At the r2SCAN+U level, Li₆Mn₅Fe(BO₃)₆ (Pm) shows a 2p-projected electron count per O site in the occupied bands of 5.1 and a band center ε_2p − E_VBM of occupied O states of -4.39 eV. According to r2SCAN+rVV10, Tl₂BiPuS₄ (P2/m) has a 6s-projected electron count per Tl site in the occupied bands of 1.9, a band center ε_6s − E_VBM of occupied Tl states of -4.80 eV, a 6p-projected electron count per Tl site in the occupied bands of 0.9, a 6s-projected electron count per Bi site in the occupied bands of 2.0, a band center ε_6s − E_VBM of occupied Bi states of -10.42 eV and a 6p-projected electron count per Bi site in the occupied bands of 2.1. According to r2SCAN+U, BiNiPuO₆ (P-31c) has a 6d-projected electron count per Pu site in the occupied bands of 1.6, a band center ε_6d − E_VBM of occupied Pu states of -4.37 eV, a 5f-projected electron count per Pu site in the occupied bands of 4.7, a band center ε_5f − E_VBM of occupied Pu states of -2.58 eV, a 2p-projected electron count per O site in the occupied bands of 4.7 and a band center ε_2p − E_VBM of occupied O states of -3.05 eV. According to r2SCAN+rVV10, C₁₂H₈Cl₄N₂ (C2/c) has a 3p-projected electron count per Cl site in the occupied bands of 5.1 and a band center ε_3p − E_VBM of occupied Cl states of -4.20 eV. At the DFT-r2SCAN level, ScNiPdSi3 (I4/mmm) shows a 3p-projected electron count per Si site in the occupied bands of 2.9 and a normalized first moment of the occupied Si 3p projected density of states about E_F of -3.98 eV. At the DFT-r2SCAN level, Na4HfO4 (P-1) shows a 5d-projected electron count per Hf site in the occupied bands of 2.0, a band center ε_5d − E_VBM of occupied Hf states of -1.70 eV, a 2p-projected electron count per O site in the occupied bands of 5.1 and a band center ε_2p − E_VBM of occupied O states of -0.98 eV. At the DFT-r2SCAN level, K₂HfCl₂F₄ (C2/m) shows a 3p-projected electron count per K site in the occupied bands of 6.0, a band center ε_3p − E_VBM of occupied K states of -10.40 eV, a 5d-projected electron count per Hf site in the occupied bands of 1.6, a band center ε_5d − E_VBM of occupied Hf states of -2.74 eV, a 3p-projected electron count per Cl site in the occupied bands of 5.6 and a band center ε_3p − E_VBM of occupied Cl states of -0.62 eV. According to DFT-r2SCAN, Ti3Ni2Ir (Cmmm) has a 3d-projected electron count per Ti site in the occupied bands of 2.9, a normalized first moment of the occupied Ti 3d projected density of states about E_F of -2.44 eV, a 3d-projected electron count per Ni site in the occupied bands of 8.8, a normalized first moment of the occupied Ni 3d projected density of states about E_F of -2.43 eV, a 5d-projected electron count per Ir site in the occupied bands of 7.9 and a normalized first moment of the occupied Ir 5d projected density of states about E_F of -3.90 eV. According to DFT-r2SCAN, Sc₂ZrRh₅B₂ (P4/mbm) has a 3d-projected electron count per Sc site in the occupied bands of 1.7, a normalized first moment of the occupied Sc 3d projected density of states about E_F of -2.75 eV, a 4d-projected electron count per Zr site in the occupied bands of 2.9, a normalized first moment of the occupied Zr 4d projected density of states about E_F of -3.05 eV, a 4d-projected electron count per Rh site in the occupied bands of 8.2 and a normalized first moment of the occupied Rh 4d projected density of states about E_F of -3.34 eV. According to DFT-r2SCAN, Fr₂TlYbF₆ (Fm-3m) has a 4f-projected electron count per Yb site in the occupied bands of 13, a band center ε_4f − E_VBM of occupied Yb states of -1.25 eV, a 2p-projected electron count per F site in the occupied bands of 5.7 and a band center ε_2p − E_VBM of occupied F states of -3.14 eV. At the r2SCAN+rVV10 level, UOI₃ (C2/m) shows a 5p-projected electron count per I site in the occupied bands of 5.1 and a band center ε_5p − E_VBM of occupied I states of -1.59 eV. According to DFT-r2SCAN, AgSb2F11 (I4/mcm) has a 2p-projected electron count per F site in the occupied bands of 5.6 and a band center ε_2p − E_VBM of occupied F states of -3.73 eV.